{"formula": "InSbSSe2", "sg": "P3m1", "case": "+1% uniaxial strain along [11-20]", "xc": "r²SCAN+rVV10", "energy at which optical absorption first reaches 10 per micrometre [eV]": 1.751, "optical reflectivity at a wavelength of 589 nm [%]": 48.31, "n(589 nm)": 4.615, "k at 589 nm": 2.045, "n(193 nm)": 1.079, "k at 193 nm": 1.625}
{"formula": "RbAlSe2O8", "sg": "P-3m1", "case": "at 8 GPa", "xc": "r2SCAN", "energy at which optical absorption first reaches 10 per micrometre [eV]": 5.580, "optical reflectivity at a wavelength of 589 nm [%]": 7.288, "n(589 nm)": 1.740, "k at 589 nm": 0.000, "n(193 nm)": 2.017, "k at 193 nm": 0.362}